DFT results

Q: What does AMSET without the carriers' screening of phonons (r2SCAN's bands fitted to HSE06's, with spin-orbit coupling) give for tetragonal AGGS (I-4)?
A: The μh (AMSET, 600 K) is 2 cm²/Vs, the p-type PF_max (AMSET, 600 K) is 6.6 μW/(cm K²), the AMSET thermopower at 600 K for 10¹⁹ cm⁻³ hole doping is 587 μV K⁻¹, the figure of merit zT at 600 K and optimal hole doping, using an assumed value of κl is 0.34, the AMSET hole mobility along the second-best axis at 600 K is 2 cm²/Vs and the 1/τ_POP (holes, pure crystal, 600 K) is 418.4 per ps.

Q: What does AMSET without the carriers' screening of phonons (r2SCAN's bands fitted to HSE06's, with spin-orbit coupling) give for rhombohedral CdZnSeS (R3m)?
A: The μh (AMSET, 600 K) is 13 cm²/Vs, the p-type PF_max (AMSET, 600 K) is 5.1 μW/(cm K²), the AMSET thermopower at 600 K for 10¹⁹ cm⁻³ hole doping is 356 μV K⁻¹, the figure of merit zT at 600 K and optimal hole doping, using an assumed value of κl is 0.24, the AMSET hole mobility along the second-best axis at 600 K is 18 cm²/Vs and the 1/τ_POP (holes, pure crystal, 600 K) is 179.7 per ps.